Computed values

We ran r²SCAN+U on MnTiO4 (P2/c) and found that its unit-cell volume is 116.5 Å³ and its number of atoms in the cell is 12. We ran HSE12 on TaTiMn (Imma) (remark: doubtful: it relaxed to a cell whose proportions differ from the given one's by over 8%) and found that its volume of the unit cell is 179.0 Å³, its number of formula units Z is 4 and its volume per atom is 14.92 Å³. When Ba2Hf2P3Br3 (P-6m2) is calculated with PET-MAD-S 1.6 (machine-learned potential), the conventional cell volume is 281.2 Å³ and the number of atoms in the cell is 10. When Sr2HfZrO6 (No. 87) is calculated with PBE, the volume of the unit cell is 281.6 Å³ and the number of formula units Z is 2. We ran rVV10 on InPbTe (No. 12) and found that its unit cell volume is 473.9 Å³, its number of formula units Z is 4 and its volume per atom is 39.49 Å³. When Cu3RuO4 (No. 12) is calculated with r²SCANh, the unit cell volume is 188.3 Å³, the number of atoms in the cell is 16 and the volume per atom is 11.77 Å³. When Na2Mo3As3 (No. 187) is calculated with r²SCAN+rVV10, the volume of the conventional unit cell is 332.5 Å³, the number of formula units Z is 2 and the volume per atom is 20.78 Å³. We ran PET-OMAD-S (machine-learned potential) on Al4PAs3 (No. 121) and found that its conventional cell volume is 355.9 Å³ and its number of formula units Z is 2. We ran r²SCAN on Sr4Ni2Ti2O11 (No. 139) and found that its volume of the conventional unit cell is 451.1 Å³ and its number of atoms in the cell is 38. We ran GFN1-xTB (tight binding) on GaAl2As3 (No. 156) and found that its volume of the conventional unit cell (Z = 1) is 134.6 Å³. When HgP2 (No. 96) is calculated with r²SCAN, the unit-cell volume (24 atoms) is 553.0 Å³. When SmYGe2 (No. 63) is calculated with r²SCAN, the conventional cell volume (16 atoms) is 375.7 Å³.